formula & space group & functional & result \\
\hline
orthorhombic RuGeO4 & Cmmm, no. 65 & SevenNet-l3i5 (machine-learned potential) & cell volume V (Z = 2) 124.6 Å³ \\
Mg4As2O & I4/mmm & MS-PBEl & conventional cell volume 235.5 Å³; number of formula units Z 2 \\
rhombohedral Mg3La2Zn3 & R3m, no. 160 & r2SCAN & cell volume (hexagonal axes) 551.5 Å³; number of formula units Z 3 \\
orthorhombic Ni2Fe3Co2 & Imm2, no. 44 & PBEsol & unit-cell volume (14 atoms) 151.0 Å³; volume per atom 10.79 Å³ \\
BaBPO5 & P3221 & r2SCAN+rVV10 & cell volume (24 atoms) 304.3 Å³; volume per atom 12.68 Å³ \\
CdZn4SSe4 & Imm2 & PBEsol+D3 & cell volume V 452.5 Å³; number of atoms in the cell 20; volume per atom 22.62 Å³ \\
2H delafossite copper indium oxide & - & PBEsol & volume of the conventional unit cell 109.2 Å³; number of formula units Z 2 \\
La7Zr5Os3O28 & R-3m & r2SCAN & unit cell volume (hexagonal axes, Z = 3) 1821 Å³ \\